{"formula": "SrAgSeF", "sg": "P4/nmm", "xc": "r2SCAN+rVV10", "cell volume per atom [Å^3/atom]": 19.8}
{"formula": "Li4PdCd", "sg": "Cmcm", "xc": "DFT-r2SCAN", "cell volume per atom [Å^3/atom]": 15.8}
{"formula": "1T-PtTe2", "xc": "rev-vdW-DF2", "interlayer sliding barrier [meV/Å²]": 11.18, "interlayer sliding barrier (at the harder gap if there are two) [meV/Å²]": 11.18}
{"formula": "Co2RuIr9", "sg": "P4/mmm", "xc": "r2SCAN+SOC", "magneto-crystalline anisotropy energy density K_MCA [MJ/m³]": 0.95, "MAE [meV per magnetic atom]": 0.49}
{"formula": "monoclinic ZrO2", "sg": "P21/c", "case": "nearest-neighbor Si_Zr–Al_Zr pair", "xc": "DFT-r2SCAN", "binding energy of the complex (positive if bound) for Al_Zr⁰ + Si_Zr⁰ → (Al_Zr–Si_Zr)⁰ [eV]": 1.04, "binding energy of the complex (positive if bound) for Al_Zr⁻¹ + Si_Zr⁰ → (Al_Zr–Si_Zr)⁻¹ [eV]": 0.87}
{"formula": "Bi2W3O10(TeO3)2", "sg": "C2/c", "xc": "DFT-r2SCAN", "stiffness coefficient c44 [GPa]": 51.9, "stiffness coefficient c55 [GPa]": 40.5, "stiffness coefficient c66 [GPa]": 47.4, "stiffness coefficient c15 [GPa]": -1.3, "stiffness coefficient c25 [GPa]": 15.6, "stiffness coefficient c35 [GPa]": 8.8}
{"formula": "BiTl2FeO6", "sg": "P1", "case": "spins up-up-down", "xc": "SOGGA", "total magnetic moment per atom [μ_B/atom]": 0.17}
{"formula": "PtB", "sg": "P-3m1", "case": "(10-10) slab, t_film = 15.9 Å", "xc": "r2SCAN+SOC", "surface formation energy [J/m^2]": 1.62}
{"formula": "FeCo2AlC", "sg": "P4/mmm", "case": "-1% biaxial strain parallel to (100)", "xc": "DFT-PBEsol", "total magnetic moment per atom [μ_B/atom]": 0.18}
{"formula": "BaZn2(PO4)2", "sg": "R-3", "xc": "DFT-r2SCAN", "DOS effective mass m_d* of the conduction band [m_e]": 0.48, "effective density of states in the conduction band at 300 K [cm⁻³]": 8.3e+18, "gap to the next-higher conduction band [eV]": 2.70, "effective mass of holes [m_e]": 3.0, "hole density-of-states effective mass [m_e]": 8.4, "effective density of states for holes at T = 300 K [cm⁻³]": 6.1e+20}
{"formula": "Rh5ZnGa4", "sg": "P4/mmm", "xc": "DFT-r2SCAN", "reflectance (λ = 450 nm) [%]": 48, "reflectance (λ = 550 nm) [%]": 47, "reflectance (λ = 633 nm) [%]": 47, "reflectance (λ = 650 nm) [%]": 48}
{"formula": "MnAs4", "sg": "C2/m", "xc": "DFT-r2SCAN", "computed energy band gap [eV]": 0.00}
{"formula": "CaSnF6", "sg": "Fm-3m", "xc": "DD-r2SCANH", "computed widest gap in the density of states around E_F [eV]": 12.47, "computed HOMO-LUMO gap [eV]": 12.47}
{"formula": "Y3Rh7Zn2", "sg": "R-3m", "xc": "DFT-r2SCAN", "Y 4d PDOS at E_F (states/eV/Y atom)": 0.45, "Rh 4d PDOS at E_F (states/eV/Rh atom)": 0.67, "Zn 3d PDOS at E_F (states/eV/Zn atom)": 0.022}
{"formula": "FePO4·H2O", "sg": "C2/c", "xc": "DFT-HSE06", "largest magnitude of the magnetisation integrated over one Fe-centred atomic sphere [Bohr magnetons]": 4.03}
{"formula": "MgBeSi2P4", "sg": "I-4", "xc": "phonons at Γ and the response to a field (r2SCAN)", "static dielectric constant ε_s (AMSET input)": 10.2, "effective polar-mode energy E_po [meV]": 61}